Computed values

MgNi2Ga2 (space group P-3m1)
functional: r²SCAN
mean Bader charge (Mg): 1.57 e
mean Bader charge (Ni): -0.85 e
mean Bader charge (Ga): 0.06 e

ZnRu5Si4 (space group P4/mmm, #123)
functional: r²SCAN
mean Bader charge (Ru): -0.78 e
mean Bader charge (Zn): 0.36 e
mean Bader charge (Si): 0.88 e

AlInMgS4 (space group Imma, #74)
functional: r²SCAN
mean Bader charge (Mg): 1.70 e
mean Bader charge (In): 1.48 e
mean Bader charge (Al): 2.34 e
mean Bader charge (S): -1.38 e

Mg30ZnNiO32 (space group P4/mmm)
functional: r2SCAN+U
mean Bader charge (Mg): 1.74 e
mean Bader charge (Zn): 1.30 e
mean Bader charge (Ni): 1.25 e
mean Bader charge (O): -1.71 e

Pt5La7 (space group C2/m, #12)
functional: r²SCAN
mean Bader charge (La): 1.38 e
mean Bader charge (Pt): -1.93 e

AcTl3As2O6 (space group P-3m1, #164)
functional: r²SCAN
mean Bader charge (Tl): 0.72 e
mean Bader charge (Ac): 2.32 e
mean Bader charge (As): 1.70 e
mean Bader charge (O): -1.31 e

YIrGe2 (space group Immm)
functional: r²SCAN
mean Bader charge (Y): 1.75 e
mean Bader charge (Ir): -1.42 e
mean Bader charge (Ge): -0.17 e

NaMnSe2O8 (space group C2/m, #12)
functional: r²SCAN
mean Bader charge (Na): 0.91 e
mean Bader charge (Mn): 1.93 e
mean Bader charge (Se): 2.99 e
mean Bader charge (O): -1.10 e

IrSc3 (space group Pnma, #62)
functional: r²SCAN
mean Bader charge (Sc): 1.13 e
mean Bader charge (Ir): -3.39 e

filled skutterudite Fe4GdP12
functional: r²SCAN
mean Bader charge (Gd): 1.71 e
mean Bader charge (Fe): 0.28 e
mean Bader charge (P): -0.23 e

Co2AgTe4 (space group Fd-3m, #227)
functional: r²SCAN
mean Bader charge (Ag): 0.05 e
mean Bader charge (Co): 0.18 e
mean Bader charge (Te): -0.10 e

Zn3LaAs3 (space group Ama2, #40)
functional: r²SCAN
mean Bader charge (La): 1.64 e
mean Bader charge (Zn): 0.57 e
mean Bader charge (As): -1.11 e